DFT results

1. Fe6PtGe (P4/mmm): DFT (r2SCAN) (remark: another spin order may be lower) magnetic moment 16.46 μB per formula unit
2. KWOsO6 (P312): LDA+U (remark: another spin order may be lower) magnetic moment 2.35 μB per formula unit